We ran PBEsol on zirconium niobium phosphide (Zr2NbP3) (#194) and found that its cell volume per atom is 17.3 Å³/atom.
When the (101) surface plane of cobalt nickel silicide (CoNiSi4) (#123) (9.2-Å-thick slab) is calculated with PBE, the average DOS within approximately ±0.2 eV of the Fermi level is 0.228 states/eV per atom.
When potassium cobalt iron oxide (K2CoFeO4) (#82) is calculated with r2SCAN+U, the maximum magnetic moment on an individual atom is 3.65 μ_B, the J_s is 0.10 T and the ferromagnetic stabilization energy relative to the lowest competing magnetic order is -312 meV per magnetic atom.
When KO3Br (R3m) is calculated with PBEsol+D3(BJ), the enthalpy of formation is -0.76 eV/atom. In experiments on KO3Br (R3m), the formation enthalpy is -360.2 kJ/mol, or -0.7466 eV/atom (298 K).
When hafnium zirconium nitride (HfZr2N3) (#139) is calculated with LDA, the cell volume per atom is 11.4 Å³/atom.
When cesium barium chloride (CsBa2Cl5) (#140) is calculated with r2SCAN+rVV10, the ρ is 3.76 g cm⁻³, the decomposition energy (negative if stable) is 38 meV atom⁻¹ and the E_coh per atom is 4.29 eV/atom.
We ran HSE06@PBE on AlBAs2 (#115) (uniaxial strain ∥ [100]: -0.5%) and found that its calculated smallest direct gap is 1.335 eV.
When cubic Li3Bi (#225) is calculated with PBEsol, the isotropic Poisson ratio (VRH) is 0.190.
When NaB2P2 (#25) is calculated with r2SCAN, from the optical spectrum, the intraband plasma frequency is 4.66 eV.
When magnesium zinc selenide (MgZnSe2) (#156) is calculated with PBEsol on HSE06 bands + spin-orbit coupling, the directionally averaged electron mobility at 300 K is 456.7 cm² V⁻¹ s⁻¹, the electron mobility perpendicular to the c axis at 300 K is 478.8 cm² V⁻¹ s⁻¹, the μ_n (∥ c, T = 300 K) is 412.5 cm² V⁻¹ s⁻¹, the directionally averaged hole mobility at 300 K is 34.40 cm² V⁻¹ s⁻¹, the hole mobility in the ab plane at 300 K is 42.22 cm² V⁻¹ s⁻¹ and the out-of-plane (c-axis) hole mobility at 300 K is 18.74 cm² V⁻¹ s⁻¹.
We ran G0W0@HSE06 on RbCoO2 (I-42d) (start: HSE06) and found that its E_g (G0W0/HSE06) is 3.26 eV, its smallest same-spin direct gap from G0W0 on top of HSE06 is 3.27 eV, its splitting between majority- and minority-spin conduction band edges in HSE06-based G0W0 is 0.00 eV and its VBM exchange splitting ΔE_ex (G₀W₀/HSE06) is 0.00 eV.
When tantalum niobium carbide (Ta3NbC4) (#221) is calculated with PBE, the cell volume per atom is 11.2 Å³/atom.